Crystal & Space group & System & Method & Remark & Result \\
\hline
ZnInGaO$_4$ & R3m & N substituting for O ($\mathrm{N_{O}}$), site 3a at 0 0 0.1 & r²SCAN with HSE06 band edges & - & N$_{unpaired}$ (q = +1) 0.00; N$_{unpaired}$ (q = 0) 1; N$_{unpaired}$ (q = -1) 0.00 \\
α-quartz GeO$_2$ & P3$_1$21 & interstitial Li atom ($\mathrm{Li_{i}}$), in the growth that favours it most & r²SCAN with HSE06 band edges & further charges may be stable & formation energy E$_f$ of the defect with charge +1 for a Fermi level at the top of the valence band -3.43 eV \\
rock-salt RbF & Fm-3m & (210) surface, ending in RbF over RbF, from the bulk band edges & r2SCAN meta-GGA & - & surface electron affinity χ -0.12 eV \\
La$_6$GaGe$_2$ & Immm & - & r2SCAN meta-GGA & - & net magnetization 0.024 T; spin polarization of the density of states at the Fermi level 5 % \\
Na2BeGeCl6 & R3 & - & r²SCAN+rVV10 shifted to the HSE06 gap & - & refractive index at 589 nm (E ⊥ c) 1.80; index of refraction along c at a wavelength of 589 nm 1.74 \\
GaS & P-6m2 & at 600 K & r²SCAN+rVV10 & - & ω at 50% κ$_{ph}$ accumulation 70 cm-1; ω at 90% κ$_{ph}$ accumulation 131 cm-1 \\
NaMn$_3$CrTe$_5$ & Ama2 & element: Na & r2SCAN meta-GGA & - & principal component of the electric field gradient at the sodium nucleus 0.07 10²¹ V/m²; sodium quadrupole asymmetry parameter 0.10; quadrupole coupling constant C$_Q$ of ²³Na 0.18 MHz; ²³Na NQR frequency 0.09 MHz \\
C15H13Cl3EuN3O & P-1 & - & r²SCAN+rVV10 & - & magnetic moment 0.17 μ_B/atom \\
Sc$_3$Ru$_2$Cu & Cmmm & - & r2SCAN meta-GGA & - & real part of the dielectric function at 633 nm 1.3; ε″(633 nm) 15 \\
WRu$_2$Si & - & thin (110)-oriented layer, about 8 Å thick (on the ordered crystal's own axes) & optPBE-vdW & - & density of states within about 0.2 eV of the Fermi energy 0.756 states/eV per atom \\
Zr$_5$Fe$_2$ & C2/c & - & r2SCAN meta-GGA & - & largest spin magnetic moment in an atom-centered sphere 0.94 Bohr magnetons; ΔE (lowest non-altermagnetic order minus lowest altermagnetic order) -2.4 meV per magnetic atom \\
Co$_7$NiSi$_{16}$ & Fm$\bar{3}$m & neutral vacancy on the Co sublattice ($\mathrm{V_{Co}}$), site 4a at 0 0 0, Co-rich & r2SCAN meta-GGA & - & formation energy of the unrelaxed defect 2.23 eV; total moment difference (final − initial) 0.0 Bohr magnetons \\